DFT results

PdP (P6₃/mmc, No. 194) by r2SCAN => volume of the unit cell (Z = 2) 62.24 Å³
Co4Ga3Ge (Im-3m) by r2SCAN => volume of the conventional unit cell 187.4 Å³, number of formula units Z 2
Mo₂Co₃Si₄ (Imm2, No. 44) by PBEsol => cell volume (18 atoms) 241.7 Å³
LiAgAlInS₄ (I4̄, No. 82) by r2SCAN => conventional cell volume (Z = 2) 352.1 Å³, volume per atom 22.01 Å³